DFT results

r²SCAN run on ScTiS in P4/nmm finished: Ti–S nearest-neighbor distance = 2.49 Å, Sc–S nearest-neighbor distance = 2.59 Å
r²SCAN run on CuH₄Li₂Na in I4̄2m, tetragonal finished: Cu–H nearest-neighbor distance = 1.62 Å, Li–H nearest-neighbor distance = 1.91 Å, Na–H nearest-neighbor distance = 2.26 Å
r²SCAN run on FeNbNiRh in Pmmm, orthorhombic finished: Nb–Fe nearest-neighbor distance = 2.65 Å, Ni–Rh nearest-neighbor distance = 2.65 Å
r²SCAN run on AgCu₄Tm in F4̄3m, cubic finished: Cu–Cu nearest-neighbor distance = 2.47 Å, Cu–Ag nearest-neighbor distance = 2.91 Å, Tm–Cu nearest-neighbor distance = 2.92 Å
r²SCAN run on Au₆CaSi₂ in P4/mmm, tetragonal finished: Si–Si nearest-neighbor distance = 2.37 Å, Au–Si nearest-neighbor distance = 2.48 Å, Au–Au nearest-neighbor distance = 2.93 Å, Ca–Au nearest-neighbor distance = 3.19 Å
r²SCAN run on La4Mg5Co2 in P2/m finished: La–Co nearest-neighbor distance = 2.65 Å, Mg–Co nearest-neighbor distance = 3.03 Å, Mg–Mg nearest-neighbor distance = 3.05 Å
r²SCAN+U run on Mg2FeO3 in P-1 finished: Mg–O nearest-neighbor distance = 2.08 Å, Fe–O nearest-neighbor distance = 2.12 Å
r²SCAN+rVV10 run on GeI₄Yb in C2/m, monoclinic finished: Ge–I nearest-neighbor distance = 3.02 Å, Yb–I nearest-neighbor distance = 3.08 Å
r²SCAN run on VNi6Zn5 in Cmmm finished: V–Ni nearest-neighbor distance = 2.43 Å, Ni–Zn nearest-neighbor distance = 2.44 Å
r²SCAN+U run on RbYbCoO3 in Cmcm finished: Co–O nearest-neighbor distance = 1.92 Å, Yb–O nearest-neighbor distance = 2.25 Å, Rb–O nearest-neighbor distance = 2.97 Å
r²SCAN run on CoGe (cobalt monogermanide) in C2/m, monoclinic finished: Co–Ge nearest-neighbor distance = 2.39 Å
r²SCAN+rVV10 run on Ag₂LaSbSe₄ in Imma, orthorhombic finished: Ag–Se nearest-neighbor distance = 2.85 Å, Sb–Se nearest-neighbor distance = 2.90 Å, La–Se nearest-neighbor distance = 2.97 Å
r²SCAN run on Ba₂S₆TiV in C2/m, monoclinic finished: V–S nearest-neighbor distance = 2.15 Å, Ti–S nearest-neighbor distance = 2.25 Å, Ba–S nearest-neighbor distance = 3.14 Å
r²SCAN+rVV10 run on Cl₅Pb₂Tl in P2₁/c, monoclinic finished: Pb–Cl nearest-neighbor distance = 2.87 Å, Tl–Cl nearest-neighbor distance = 3.15 Å
r²SCAN run on Y2Nb4Al3N3 in C2/c finished: Nb–N nearest-neighbor distance = 2.14 Å, Y–N nearest-neighbor distance = 2.41 Å, Al–Al nearest-neighbor distance = 2.79 Å
r²SCAN run on Pt₂Zr₁₃ in P1̄, triclinic finished: Zr–Pt nearest-neighbor distance = 2.72 Å, Zr–Zr nearest-neighbor distance = 2.90 Å